Computed values

compound; symmetry; functional; mean separation ⟨d⟩ between selenium and its 4 closest neighbors [Å]
ordered HgS0.25Se0.75; Cm, no. 8; DFT-r2SCAN; 2.672
ordered Cd0.5Hg0.5Se0.75Te0.25; Pm, no. 6; DFT-r2SCAN; 2.681